formula & space group & system & functional & emission FWHM at 300 K for electron capture in charge state 0 [eV] \\
\hline
CaSc2O4 & Cmcm, orthorhombic & lithium replacing calcium (Li_Ca) & r2SCAN with HSE06 band edges & 0.69 \\